First-principles data

Within r²SCAN, cubic LiZnP (No. 216) (under an applied pressure of 8 GPa) is found to have a directionally averaged hole effective mass (harmonic mean) of 0.246 m_e. Within HSE06, monoclinic BeCO3 (No. 9) is found to have a calculated energy gap of 7.5 eV. tetragonal K2Au (No. 139) was studied in GGA-PBE, where its mass per unit volume equals 3.42 g/cm3, its energy relative to competing phases equals 3 meV atom⁻¹, its cohesive energy Ec equals 1.80 eV/atom and its density of states at the Fermi level equals 0.63 per eV per atom. Within r²SCAN, Ni2Ga3 (P-3m1) is found to have a shear modulus of elasticity of 77 GPa and an E of 196 GPa. Within r²SCAN, monoclinic Mo3Te2O15 (No. 9) is found to have a mass per unit volume of 5.32 g/cm3, an energy relative to competing phases of 18 meV atom⁻¹ and a cohesive energy Ec of 4.80 eV/atom. Within SevenNet-l3i5 (machine-learned potential), tetragonal ordered Si0.75Ge0.25 (No. 115) is found to have a B0 of 86 GPa. Within rev-vdW-DF2, a sheet of HfSnS2Se2 (Pm) (1 layer) is found to have a cleavage energy of 0.3 J m-2. The (001) surface of VCr2O6 (P42/mnm) (17.1 Å film) was studied in GGA-PBEsol, where its surface energy per unit area equals 1.5 J m-2.